Simulation summary

hexagonal GaGdMg(10-10) surface (space group P-62m), 6.3 Å slab
functional: DFT (r2SCAN)
calculated band gap: 0.00 eV

tetragonal VHfSi (space group P4/nmm)
functional: anisotropic Eliashberg theory in PBEsol
superconducting temperature by anisotropic Eliashberg theory: 0.0 K